DFT results

At the DFT (r2SCAN) level, SrIr2GeSi [P4/nmm] shows a nearest neighbours (Ir–Si) of 2.45 Å, a nearest neighbours (Ir–Ge) of 2.51 Å and a nearest neighbours (Sr–Ir) of 3.22 Å.
At the r2SCAN+rVV10 level, Au2InTe3 [Cc] shows a nearest neighbours (Au–Te) of 2.67 Å and a nearest neighbours (In–Te) of 2.80 Å.
At the DFT (r2SCAN) level, TiIr2Ga2 [Pmmn] shows a nearest neighbours (Ir–Ga) of 2.53 Å and a nearest neighbours (Ti–Ir) of 2.56 Å.
At the DFT (r2SCAN) level, MgHfCuIn [P4mm] shows a nearest neighbours (Mg–Cu) of 2.73 Å, a nearest neighbours (Hf–Cu) of 2.76 Å and a nearest neighbours (In–In) of 3.12 Å.